In3S4 (P-43m) by HSE12s => cell volume V 196.4 Å³, number of atoms in the cell 7
BaFe2ZrO6 (P4/mmm) by DFT-r2SCAN => cell volume V (Z = 1) 113.8 Å³
V$_3$O$_4$ (#217) by DFT-r2SCAN => cell volume V 586.9 Å³, number of formula units Z 8, volume per atom 10.48 Å³
ZnIn2S2Se2 (P1) by MACE-MPA-0 (machine-learned potential) => cell volume V (Z = 1) 188.2 Å³, volume per atom 26.89 Å³
ordered Sr$_{0.5}$Ca$_{1.5}$ZnP$_2$ (#38) by PBE+D3(BJ) => cell volume V 519.6 Å³, number of atoms in the cell 20
BaCaAu$_2$Ag$_2$ (#12) by DFT-r2SCAN => cell volume V 308.8 Å³, number of formula units Z 2
ordered Ga$_{0.5}$Al$_{0.5}$P$_{0.25}$As$_{0.75}$ (#156) by PET-MAD-S 1.6 (machine-learned potential) => cell volume V 178.1 Å³, number of atoms in the cell 8, volume per atom 22.26 Å³
CsGaTe2 (Ama2) by DFT-PBEsol => cell volume V (16 atoms) 713.2 Å³
Ba$_2$CuSe$_3$ (#123) by DFT-r2SCAN => cell volume V (24 atoms) 716.2 Å³, volume per atom 29.84 Å³
Al$_5$As$_4$Bi (#82) by DFT-HSE06 => cell volume V (Z = 2) 487.7 Å³, volume per atom 24.39 Å³
ScAlO$_3$ (#140) by MACE-MPA-0+D3(BJ) (machine-learned potential) => cell volume V (Z = 4) 187.1 Å³
Al$_5$InN$_6$ (#157) by r2SCAN+D3(BJ)-ATM => cell volume V 132.8 Å³, number of atoms in the cell 12, volume per atom 11.07 Å³
HgSnZn2Te4 (C2/m) by DFT-r2SCAN => cell volume V (16 atoms) 426.2 Å³
Mg$_2$Ge$_3$O$_8$ (#212) by HSEsol => cell volume V (Z = 4) 549.6 Å³
Cs$_{16}$IF$_{15}$ (#225) by HSEsol => cell volume V (Z = 4) 3258 Å³
Ca$_4$Rh$_7$Sb$_6$ (#229) by DFT-r2SCAN => cell volume V (34 atoms) 668.8 Å³, volume per atom 19.67 Å³
Ga$_2$V$_2$O$_7$ (#12) by SevenNet-0 (machine-learned potential) => cell volume V (Z = 2) 267.2 Å³
BaZnOSe (P63mc) by DFT-r2SCAN => cell volume V (8 atoms) 184.2 Å³, volume per atom 23.02 Å³
BiSbO$_4$ (#65) by DFT-r2SCAN => cell volume V (Z = 2) 171.2 Å³, volume per atom 14.27 Å³
YSi$_2$TaO$_8$ (#119) by DFT-r2SCAN => cell volume V (24 atoms) 264.2 Å³
AuInSe$_2$ (#160) by DFT-PBEsol => cell volume V (hexagonal axes) 328.9 Å³, number of atoms in the cell 12, volume per atom 27.41 Å³
InGa3Sb4 (Pm) by PET-MAD-S 1.6 (machine-learned potential) => cell volume V (8 atoms) 243.4 Å³
La$_2$Al$_3$C (#44) by DFT-r2SCAN => cell volume V 257.9 Å³, number of formula units Z 2
BaAg$_2$As$_2$ (#139) by DFT-r2SCAN => cell volume V (Z = 2) 235.5 Å³, volume per atom 23.55 Å³
LiCa$_2$Ir$_3$ (#194) by DFT-r2SCAN => cell volume V 214.1 Å³, number of formula units Z 2, volume per atom 17.84 Å³
ordered MgTe$_{0.5}$S$_{0.5}$ (#122) by HSEsol => cell volume V (16 atoms) 435.4 Å³
cubic TiC by DFT-r2SCAN => cell volume V 81.06 Å³, number of formula units Z 4
Hf$_3$Cd$_4$B$_4$ (#164) by DFT-r2SCAN => cell volume V (11 atoms) 165.9 Å³
BiIn$_2$GaO$_6$ (#146) by DFT (LDA) => cell volume V (hexagonal axes) 367.0 Å³, number of formula units Z 3
NiNb$_2$N$_4$ (#2) by DFT-r2SCAN => cell volume V 503.6 Å³, number of formula units Z 6
PbSb2O6-type SrSb$_2$O$_6$ (#162) by RPBE => cell volume V (9 atoms) 143.9 Å³
CoCO$_3$ (#167) by r2SCAN+U, at 300 K with vibrations => cell volume V (hexagonal axes) 285.0 Å³, number of formula units Z 6